First-principles data

[r2SCAN with HSE06 band edges] kotoite-type magnesium orthoborate, V_Mg defect, 2a site, fractional coordinates 0, 0, 0, growth limit where the defect forms most readily: defect formation enthalpy with the Fermi energy at midgap = 0.57 eV
[r2SCAN meta-GGA] tetragonal PdRhZr4 (P4/mmm): reflectance at 450 nm = 57 %, reflectance at 550 nm = 60 %, reflectance at 633 nm = 62 %, reflectance at 650 nm = 61 %
[r2SCAN with HSE06's shift] germanium-antimony-tellurium glass (11 at.% Ge, 12 at.% Sb and 77 at.% Te) (remark: a learned potential made the glass): n at 1550 nm = 4.757
[r2SCAN+rVV10] Rb2CePaTe4 (P2/m): N(EF) with SOC = 0.62 per eV per atom
[HSE06 + spin-orbit coupling] TiBe (Pm-3m): thermoelectric power of the undoped crystal at 300 K = 25 uV/K, thermoelectric power of the undoped crystal at 600 K = 38 uV/K, thermoelectric power of the undoped crystal at 900 K = 31 uV/K
[HSE06 hybrid DFT] monoclinic Mg2Si2AsP3 (C2), (100) surface, top layer a half layer of AsP, then MgSi, from the bulk band edges: surface electron affinity χ = 4.12 eV
[r2SCAN+rVV10] trigonal SiO2(01-11) on a Ta(100) substrate (remark: this method missed its lab check): bulk static dielectric constant of the film material along the film normal = 4.59, optical permittivity ε_opt of the film material (bulk crystal, along the film normal) = 2.44
[r2SCAN meta-GGA] monoclinic calcium triphosphide (C2/m): average Bader charge of Ca = 1.46 e, average Bader charge of P = -0.49 e
[HSE06 hybrid DFT] tetragonal HfCa3GeO7 (I4mm): calculated E_gap = 4.62 eV
[r2SCAN+rVV10] rhombohedral PaBi3Tl3Se8 (R-3m): in-plane (ab) hole effective mass = 17 mₑ, hole eff. mass (c direction) = 26 mₑ
[r2SCAN meta-GGA] VCo2Ni8 (C2/m): single-crystal elastic constant C46 = -6.4 GPa
[r2SCAN meta-GGA] YMnGa6 (P4/mmm): logarithmic volume derivative of the magnetic moment = 1.10, bulk modulus = 80.2 GPa